Simulation summary

formula, space group, theory, result
LiCl3, R-3m, MACE-MPA-0+D3(BJ) (machine-learned potential), cell volume (hexagonal axes) 272.1 Å³; number of formula units Z 3
IrBi2, No. 58, r2SCAN+rVV10, volume of the conventional unit cell 150.1 Å³; number of formula units Z 2
M'-type yttrium tantalate, -, SevenNet-0 (machine-learned potential), volume of the conventional unit cell 152.6 Å³; number of atoms in the cell 12
YScNb2O8, P2, MACE-MPA-0 (machine-learned potential), unit cell volume (Z = 1) 151.8 Å³
zinc silicon nitride, No. 160, r2SCAN+D4, "unit-cell volume (hexagonal axes, 12 atoms) 124.6 Å³"
InN, F-43m, MS2, volume of the conventional unit cell 124.4 Å³; number of atoms in the cell 8
silver, No. 139, PBEsol, volume of the conventional unit cell (2 atoms) 33.51 Å³; volume per atom 16.76 Å³
WSi5C6, No. 156, r2SCAN+SOC, cell volume 129.1 Å³; number of formula units Z 1; volume per atom 10.76 Å³
Ag3TaO4, No. 15, r²SCAN, unit-cell volume 889.6 Å³; number of atoms in the cell 64
Hf2CS2, No. 164, rev-vdW-DF2, volume of the unit cell (Z = 1) 88.75 Å³
HfNi2Si2, No. 139, MACE-MPA-0 (machine-learned potential), volume of the unit cell 136.4 Å³; number of atoms in the cell 10; volume per atom 13.64 Å³
DyCo2SiB, P4/mmm, r²SCAN, cell volume V 130.6 Å³; number of formula units Z 2